Computed values

Within r2SCAN, monoclinic Ba1 O8 P2 Pa1 (C2/c) is found to have a magnetic moment per formula unit of 0.00 μB.